Within r2SCAN, PtCuAu14 (Amm2) is found to have a zz component of the Cu electric-field-gradient tensor in its principal axis system of -1.07 ×10²¹ V/m², a quadrupole asymmetry parameter for copper of 0.18, a Cu quadrupolar coupling constant CQ (absolute value) of 5.71 MHz and a highest nuclear quadrupole resonance frequency of copper of 2.87 MHz.
hexagonal RuRh (P-6m2, No. 187) was studied in r2SCAN, where its zz component of the Ru electric-field-gradient tensor in its principal axis system equals 2.47 ×10²¹ V/m², its quadrupole asymmetry parameter for ruthenium equals 0.00, its Ru quadrupolar coupling constant CQ (absolute value) equals 27.4 MHz, its highest nuclear quadrupole resonance frequency of ruthenium equals 8.23 MHz, its zz component of the Rh electric-field-gradient tensor in its principal axis system equals 0.50 ×10²¹ V/m² and its quadrupole asymmetry parameter for rhodium equals 0.00.
Within r2SCAN, cubic Ti6GaSb (Pm-3, No. 200) is found to have a zz component of the Ti electric-field-gradient tensor in its principal axis system of 3.42 ×10²¹ V/m², a quadrupole asymmetry parameter for titanium of 0.74, a Ti quadrupolar coupling constant CQ (absolute value) of 20.5 MHz, a highest nuclear quadrupole resonance frequency of titanium of 4.13 MHz, a zz component of the Ga electric-field-gradient tensor in its principal axis system of 0.21 ×10²¹ V/m² and a quadrupole asymmetry parameter for gallium of 0.13.
Within r2SCAN, orthorhombic Zr6NbZn (Fmmm, No. 69) is found to have a zz component of the Nb electric-field-gradient tensor in its principal axis system of 3.40 ×10²¹ V/m², a quadrupole asymmetry parameter for niobium of 0.57, a Nb quadrupolar coupling constant CQ (absolute value) of 26.3 MHz, a highest nuclear quadrupole resonance frequency of niobium of 4.27 MHz, a zz component of the Zn electric-field-gradient tensor in its principal axis system of 0.43 ×10²¹ V/m² and a quadrupole asymmetry parameter for zinc of 0.94.